Simulation summary

Crystal; Functional; Remark; Result
P63/mmc InGaO3(0001) on P63mc ZnO(0001)A; r2SCAN+rVV10; -; "work of separation 1.98 J m-2; shortest nearest-neighbour distance across the interface 1.90 Å; dipole-induced potential shift at the interface 0.773 eV"
Na(110) on Ta-ended TaN(0001) (ε-TaN structure); r2SCAN+rVV10; -; "work of separation 1.83 J m-2; adhesion energy Wad (capped at twice the metal's surface energy) 0.53 J m-2; equilibrium contact angle 0 °; interface distance d_int 2.45 Å"
R-3m CdCl2 (0001)/P-3m1 TiS2 (0001) interface; r2SCAN+rVV10; -; "work of separation 0.207 J m-2; shortest nearest-neighbour distance across the interface 3.44 Å; dipole-induced potential shift at the interface -0.171 eV"
F-43m GaSb(110) on Pnma SrTa2O6(001); r2SCAN+rVV10; -; "work of separation 0.38 J m-2; shortest nearest-neighbour distance across the interface 1.95 Å; dipole-induced potential shift at the interface 1.19 eV"
Zn (0001) on top of ZnAl2O4 (001); r2SCAN+rVV10; this method failed a lab check: a work of adhesion's change between two substrates; "work of separation 0.52 J m-2; adhesion energy Wad (capped at twice the metal's surface energy) 0.52 J m-2; equilibrium contact angle 95 °"
Fm-3m PbS (100)/P63/mmc InSe (0001) interface, fit 2; r2SCAN+rVV10; -; "work of separation 0.309 J m-2; shortest nearest-neighbour distance across the interface 3.41 Å; dipole-induced potential shift at the interface -0.0963 eV"
P-6m2 WN(10-10) on I-42m Cu2CdGeTe4(001); r2SCAN+rVV10; this method failed a lab check: work of separation; work of separation 0.58 J m-2
R-3 CaSnO3(01-12) on P63mc GaN(10-10); r2SCAN+rVV10; -; "work of separation 1.29 J m-2; shortest nearest-neighbour distance across the interface 1.92 Å"
R-3 CaSnO3 (0001)/Pnma YScO3 (110) interface; r2SCAN+rVV10; -; "work of separation 1.64 J m-2; shortest nearest-neighbour distance across the interface 2.22 Å; dipole-induced potential shift at the interface -1.13 eV"
P63/mmc Ti2AlC (0001)/P4/mmm TiAlN2 (001) [rock salt (100)] interface; r2SCAN+rVV10; -; "work of separation 2.79 J m-2; shortest nearest-neighbour distance across the interface 2.12 Å; ΔΦ (Ti2AlC relative to TiAlN2) 3.11 eV"
Pm-3m FeCo (110)/Pm-3m CoAl (110) interface; r2SCAN+rVV10; -; "work of separation 5.80 J m-2; shortest nearest-neighbour distance across the interface 2.42 Å; ΔΦ (FeCo relative to CoAl) 0.0119 eV"
Fm-3m Al (111)/P21/c As2Se3 (010) interface; r2SCAN+rVV10; this method failed a lab check: work of separation; work of separation 0.48 J m-2
Fm-3m Rh(100) on I4mm BaSrTi2O6(110) [perovskite (100)]; r2SCAN+rVV10; this method failed a lab check: work of separation; work of separation 2.73 J m-2
P42/mnm TiO2 (110)/Fm-3m GeTe (110) interface, fit 2; r2SCAN+rVV10; -; "work of separation 0.385 J m-2; shortest nearest-neighbour distance across the interface 1.92 Å; dipole-induced potential shift at the interface 0.211 eV"
Im-3m Nb(110) on Pm-3m SmRh(110); r2SCAN+rVV10; -; "work of separation 3.16 J m-2; shortest nearest-neighbour distance across the interface 2.51 Å; ΔΦ (Nb relative to SmRh) 1.18 eV"
P63/mmc Os (10-11)/Pnma TiSi (210) interface, fit 2; r2SCAN+rVV10; -; "work of separation 5.12 J m-2; shortest nearest-neighbour distance across the interface 2.31 Å; ΔΦ (Os relative to TiSi) 0.857 eV"
I4/mcm Cr5B3 (101)/P-6m2 MoP (10-10) interface; r2SCAN+rVV10; -; "work of separation 3.96 J m-2; shortest nearest-neighbour distance across the interface 1.89 Å; ΔΦ (Cr5B3 relative to MoP) -0.60 eV"
Pm-3m LuPd (111)/P21/c CaTiSiO5 (100) interface; r2SCAN+rVV10; this method failed a lab check: work of separation; work of separation 1.60 J m-2
Cmcm HfGe2(010) on Pnma NiSi(001), fit 2; r2SCAN+rVV10; -; "work of separation 2.93 J m-2; shortest nearest-neighbour distance across the interface 2.44 Å; ΔΦ (HfGe2 relative to NiSi) -0.725 eV"
Al (001) on top of tetragonal zirconia-structured HfO2 (001); r2SCAN+rVV10; this method failed its lab check; "work of separation 1.12 J m-2; adhesion energy Wad (capped at twice the metal's surface energy) 1.12 J m-2; equilibrium contact angle 94 °"
P-3m1 PtSe2(0001) on Ia-3 Sc2O3(110); r2SCAN+rVV10; this method failed a lab check: work of separation; work of separation 0.46 J m-2
P6/mmm LaGa2 (10-11)/R-3 Mo3Te4 (01-12) interface; r2SCAN+rVV10; -; "work of separation 0.93 J m-2; shortest nearest-neighbour distance across the interface 2.76 Å; ΔΦ (LaGa2 relative to Mo3Te4) -1.55 eV"
F-43m InP (111)B/P63/mmc MnTe (0001) interface; r2SCAN+rVV10; -; "work of separation 0.88 J m-2; shortest nearest-neighbour distance across the interface 2.45 Å; dipole-induced potential shift at the interface 0.36 eV"
P6/mmm SrAg5 (10-10)/P4/mmm FePt (101) interface; r2SCAN+rVV10; -; "work of separation 2.31 J m-2; shortest nearest-neighbour distance across the interface 2.66 Å; ΔΦ (SrAg5 relative to FePt) -0.67 eV"
P42/mnm SnO2(100) on P3121 Se(10-10); r2SCAN+rVV10; -; "work of separation 0.370 J m-2; shortest nearest-neighbour distance across the interface 2.68 Å; dipole-induced potential shift at the interface 0.992 eV"
Fm-3m ScS (100)/Fm-3m TaC (100) interface; r2SCAN+rVV10; -; "work of separation 1.17 J m-2; shortest nearest-neighbour distance across the interface 2.27 Å; ΔΦ (ScS relative to TaC) -0.574 eV"
P63/m Sr3GaN3(0001) on Fm-3m ThO2(111); r2SCAN+rVV10; -; "work of separation 1.03 J m-2; shortest nearest-neighbour distance across the interface 2.12 Å; dipole-induced potential shift at the interface -0.752 eV"
P42/mnm TiO2 (100)/Pm-3m SrZrO3 (100) interface; r2SCAN+rVV10; -; "work of separation 1.47 J m-2; shortest nearest-neighbour distance across the interface 1.92 Å; dipole-induced potential shift at the interface 2.46 eV"
Ru (0001) on top of Hf-terminated HfB2 (0001); r2SCAN+rVV10; -; "work of separation 5.71 J m-2; adhesion energy Wad (capped at twice the metal's surface energy) 5.71 J m-2; equilibrium contact angle 41 °; interface distance d_int 2.36 Å"
Fm-3m Ag(111) on P63/mmc Sc2O2S(0001); r2SCAN+rVV10; this method failed a lab check: work of separation; work of separation 0.616 J m-2
R-3m RbDyS2(0001) on Cmcm BaPdS2(010); r2SCAN+rVV10; -; "work of separation 0.57 J m-2; shortest nearest-neighbour distance across the interface 3.09 Å; dipole-induced potential shift at the interface -1.54 eV"
P6/mmm YB2 (10-11)/Fm-3m PbSe (100) interface; r2SCAN+rVV10; this method failed a lab check: work of separation; work of separation 1.45 J m-2